Simulation summary

According to vdW-DF-cx, K$_5$Cl$_4$I (R$\bar{3}$m, No. 166) has a unit cell volume (hexagonal axes) of 1010 Å³ and a number of formula units Z of 3.

According to r²SCAN, MnPdAu (Cm) has a conventional cell volume (Z = 2) of 94.50 Å³ and a volume per atom of 15.75 Å³.

At the PET-MAD-S 1.6 (machine-learned potential) level, Li$_2$CdSiS$_4$ (I$\bar{4}$2m, No. 121) shows a unit cell volume of 327.4 Å³ and a number of atoms in the cell of 16.

According to LDA, SbAs$_3$O$_4$F$_4$ (P1, No. 1) has a unit cell volume (Z = 1) of 176.2 Å³.